Computed values

| compound | space group | theory | remark | electronic permittivity with the gap widened to HSE06's | static permittivity with the gap widened to HSE06's |
|---|---|---|---|---|---|
| DyK3O6Sb2 | No. 164 | PBEsol, with the gap widened to HSE06's | 4f levels left out | 3.4 | 11.2 |
| ZnSiAsP | I212121 | PBEsol, with the gap widened to HSE06's | - | 10.1 | 11.8 |
| BiLuO3 | No. 161 | PBEsol, with the gap widened to HSE06's | - | 4.4 | 15.8 |